Computed values

VNiSi (P6_3/mmc, no. 194) by DFT-PBEsol => unit cell volume (Z = 2) 70.26 Å³, volume per atom 11.71 Å³